Calculated properties

r2SCAN+rVV10 predicts that BaSbBr [No. 11] has a negative of the ratio of the real to the imaginary part of the permittivity at 633 nm of 0.09, a solar absorptance of an opaque sample of 61 %, a light transmittance τv of a 10 nm layer of 49 %, a hyperbolic bandwidth of 0.00 eV and a mean ε2 over 800–2500 nm (interband only, no Drude term) of 12.